Calculated properties

Q: What does r2SCAN meta-GGA give for La2Au12Si7 in P-3, no. 147?
A: The electrons per atom (filled shells, La 5d) is 2.2, the band centre from the Fermi level (filled shells, La 5d) is -3.17 eV, the electrons per atom (filled shells, La 4f) is 0.2, the band centre from the Fermi level (filled shells, La 4f) is -2.25 eV, the electrons per atom (filled shells, Au 5d) is 9.6 and the band centre from the Fermi level (filled shells, Au 5d) is -5.42 eV.